[DFT-r2SCAN] ScPd₈Bi₂ [Immm]: interband ε2 (3 eV) = 14, interband ε2 (5 eV) = 7.1
[DFT-r2SCAN] La₃Si₆N₁₁ [P4bm]: highest mode slope = 8.7 cm-1/GPa, highest mode Gruneisen parameter = 1.23, least Gruneisen parameter of modes from 50 cm-1 = -0.61, bulk modulus = 161 GPa
[r2SCAN+rVV10] C₈H₈CaO₈ [P1̄]: energy above hull = 122 meV/atom, cohesive energy = 5.19 eV/atom, density = 1.95 g/cm³
[DFT-r2SCAN] Rb₂Na₂SiO₄ [Pbca]: electron mass (along a) = 0.47 m_e, electron mass (along c) = 0.48 m_e, electron mass (along b) = 0.50 m_e